Simulation summary

Ti5O2 (C2/c) | r2SCAN+rVV10 | total magnetic moment per formula unit: 0.00 μB
BiMnCl6 (C2) | r2SCAN+U+rVV10 | total magnetic moment per formula unit: 4.0 μB
Ba2Cu2Cd2S5 (C2/m) | r2SCAN meta-GGA | total magnetic moment per formula unit: 0.00 μB
NdIr2Ge2 (P4/nmm) | DFT (PBEsol) | total magnetic moment per formula unit: 0.20 μB
Al2Cr2Te5 (P63/mmc) | r2SCAN+rVV10 (remark: the magnetic order is undecided) | total magnetic moment per formula unit: 0.00 μB
CeY2In3 (P4/mmm) | HSE06 hybrid DFT (remark: another spin order may be lower) | total magnetic moment per formula unit: 0.92 μB
V4S9Br4 (P4/nmm) | r2SCAN+rVV10 | total magnetic moment per formula unit: 0.00 μB
Sr3Mn2MoO9 (P-3m1) | r2SCAN+U | total magnetic moment per formula unit: 8.00 μB